DFT results

## NaAgF2 [P63/mmc]
r2SCAN+D4 results
lowest ω_opt(Γ) (< 0 if imaginary): 51.88 cm⁻¹
orientationally averaged electronic relative permittivity εr,∞: 2.693
direction-averaged n(0): 1.641
ne − no: -0.079

## CsIO3 [Pmn21], at 300 K
DFT-r2SCAN results
median phonon MFP for thermal transport: 7.1 nm
median phonon group velocity (heat-carrying modes): 1.5 km/s
median τph (heat carriers): 4.3 ps

## actinium aluminum chromium oxide Ac₄Al₃CrO₁₂ [Im3̄m], ion: H, by: interstitial, directions: 3
r2SCAN (on a learned potential's structures, which DFT didn't relax again where its forces were small, with any size correction from that potential's own relaxations) results
hydrogen interstitial migration energy for three-dimensional diffusion: 0.24 eV

## chalcopyrite ZnGeP2 [I-42d]
DFT-r2SCAN results
position of the strongest Raman peak: 326 cm⁻¹
strongest Raman peak area as % of total spectral area: 46
Raman efficiency (strongest line): 3200 ×10⁻⁹ per cm per sr
summed Raman efficiency ΣS_i (all peaks): 7100 ×10⁻⁹ per cm per sr
Tr(ε∞)/3: 10.57
observed: electronic permittivity 10.07 (chalcopyrite)

## intermetallic La₃Pd₄Al₇ [C2/m]
DFT-r2SCAN results
intraband plasma frequency: 2.84 eV
root-mean-square Fermi velocity: 3.76 ×10⁵ m/s
ρ0 × λ: 24.9 ×10⁻¹⁶ Ω m²
minimum plasma frequency: 1.94 eV
maximum plasma frequency: 3.80 eV
ρ × λ (best axis): 15.2 ×10⁻¹⁶ Ω m²

## D88 Zr₅Si₃
BLYP results
longitudinal sound speed: 6.11 km/s
transverse sound speed cT: 3.54 km/s
θD: 429 K
observed: Debye temperature 434 K (calorimetric, low-temperature specific heat)

## Fe4Co [I4/m]
DFT-r2SCAN results
ρλ along the worst axis: 10.7 ×10⁻¹⁶ Ω m²
transport spin polarisation: 61 %

## cesium niobium nitride CsNbN₂ [Fd3̄m]
DFT-r2SCAN results
D_calc: 4.79 g/cm3
E_compound − E_competing phases: 9 meV atom⁻¹
cohesive energy Ec: 5.18 eV atom⁻¹